r2SCAN gives Te<sub>3</sub>V<sub>2</sub> (P2<sub>1</sub>/m, no. 11) a DOS at E<sub>F</sub> with SOC of 0.18 per eV per atom.
r2SCAN predicts that AmH<sub>4</sub>Mg (Cmc2<sub>1</sub>, no. 36) has a DOS at E<sub>F</sub> with SOC of 0.15 per eV per atom.
r2SCAN+rVV10 gives Sr2MgAg3Bi4 (P-4m2) a DOS at E<sub>F</sub> with SOC of 0.15 per eV per atom.
r2SCAN gives CoNi<sub>6</sub>Ta<sub>2</sub> (C2/m, no. 12) a DOS at E<sub>F</sub> with SOC of 0.72 per eV per atom and an atomization energy per atom with SOC of 5.40 eV atom⁻¹.